DFT results

Within r²SCAN shifted to the HSE06 gap, trigonal CdPdNpO$_6$ (cadmium palladium neptunium oxide) (space group P-31c) is found to have an ordinary index n$_o$ at 589 nm (E ⊥ c) of 2.75 and a n$_c$(589 nm) of 2.39. Within r²SCAN with HSE06 band edges, a vacant Mg site in trigonal BaCa$_2$MgSi$_2$O$_8$ (space group P-3) is found to have a number of unpaired spins in charge state -1 of 1 and a number of unpaired spins in charge state -2 of 0.00. Within r2SCAN, orthorhombic intermetallic GdNiAl$_4$ (space group Cmcm) is found to have an EFG V$_{zz}$ (Gd) of 10.1 ×10²¹ V/m², a η$_Q$(Gd) of 0.23, a magnitude of the Gd quadrupole coupling constant of 310 MHz, a highest nuclear quadrupole resonance frequency of gadolinium of 156 MHz, an EFG V$_{zz}$ (Ni) of -1.75 ×10²¹ V/m² and a η$_Q$(Ni) of 0.95. Within r²SCAN+rVV10, non-crystalline Al$_{0.61}$La$_{0.25}$Zr$_{0.14}$O$_x$ (remark: a learned potential made the glass) is found to have a Born effective charge averaged over Al atoms of 2.77 e, a Born effective charge averaged over La atoms of 4.03 e, a Born effective charge averaged over O atoms of -2.14 e and a Born effective charge averaged over Zr atoms of 4.66 e. NiGa2Se4 (space group P1) was studied in HSE06, where its computed E$_g$ (direct) equals 1.97 eV. orthorhombic intermetallic Zr$_6$Cu$_5$Ga (space group Immm) was studied in r2SCAN, where its plasma frequency equals 2.55 eV, its rms electron group velocity at E$_F$ equals 2.42 ×10⁵ m/s, its ρ$_0$ × λ equals 20.5 ×10⁻¹⁶ Ω m², its ω$_p$,min equals 2.43 eV, its largest intraband plasma frequency equals 2.70 eV and its resistivity scaling figure of merit ρλ for the best axis equals 18.5 ×10⁻¹⁶ Ω m². MnOF (space group P41212) was studied in r²SCAN+U, where its volume magnetization μ$_{0M}$ equals 1.44 T. S vacancy in FeAsS (space group P21/c) was studied in r²SCAN with HSE06 band edges, where its number of unpaired spins in charge state +1 equals 3, its number of unpaired spins in charge state 0 equals 2, its number of unpaired spins in charge state -1 equals 1 and its number of unpaired spins in charge state -2 equals 0.00. Within r2SCAN, tetragonal intermetallic MnCuAl (space group P4/nmm) is found to have a L* value of 80, a CIE a* of 0.00, a color parameter b* of 7 and a C* value in CIELAB color space of 7. tetragonal ordered LiIn$_{0.5}$Ga$_{0.5}$Se$_2$ (space group I-4) was studied in r²SCAN+rVV10, where its ΔE$_{hull}$ equals 1 meV atom⁻¹, its cohesive energy per atom equals 3.50 eV/atom and its theoretical density equals 4.38 g/cm^3. Within r²SCAN+U+rVV10, orthorhombic Mo$_6$PCl$_{17}$ (space group Imm2) is found to have an average volume of molybdenum atoms by Bader partitioning of 13.4 Å^3, an average volume of phosphorus atoms by Bader partitioning of 22.2 Å^3 and an average volume of chlorine atoms by Bader partitioning of 28.2 Å^3. Within r2SCAN, paracostibite CoSbS (T/K = 600) is found to have a 50% thermal conductivity accumulation frequency of 68 1/cm and a 90% thermal conductivity accumulation frequency of 134 1/cm. eta-AuSn4 (space group Ccce) (+3% uniaxial strain along [100], other dimensions held) was studied in r2SCAN (remark: doubtful), where its strain energy equals 6.472 meV atom⁻¹. monoclinic C$_{15}$H$_{18}$O$_3$S (space group P2$_1$) was studied in r²SCAN+rVV10, where its m$_e$* equals 7.40 m₀. Within r2SCAN, Rb2NpO3 (space group Cmc21) is found to have a c-axis hole mass m$_h$,c of 2.1 m₀. Within r2SCAN, alpha-BeH2 (space group Ibam) is found to have an average volume of beryllium atoms by Bader partitioning of 2.0 Å^3 and an average volume of hydrogen atoms by Bader partitioning of 10.7 Å^3.